First-principles data

SrTa₂Sb₂O₁₁ [Cm] was studied in HSE06, where its unit-cell volume equals 495.8 Å³ and its number of atoms in the cell equals 32.

Within PBEsol, La₂NiSb [Pnma] is found to have a unit-cell volume of 424.5 Å³ and a number of atoms in the cell of 16.

LN-type zinc metastannate was studied in r2SCAN, where its unit-cell volume (hexagonal axes, Z = 6) equals 337.2 Å³.

Within PBE+D3(BJ), BiVS₄ [P-6m2] is found to have a unit-cell volume of 120.2 Å³ and a number of atoms in the cell of 6.

MnFePdNi₅ [P4/mmm] was studied in PBEsol, where its unit-cell volume (Z = 1) equals 90.67 Å³ and its volume per atom equals 11.33 Å³.

SrFeCuAs₂ [I-4m2] was studied in r2SCAN, where its unit-cell volume equals 198.8 Å³ and its number of atoms in the cell equals 10.

Within r2SCAN, KYbP₂O₇ [P2₁/c] is found to have a unit-cell volume (44 atoms) of 671.0 Å³.

Within r2SCAN, VRhCo₄ [F-43m] (remark: doubtful) is found to have a unit-cell volume of 287.0 Å³ and a number of atoms in the cell of 24.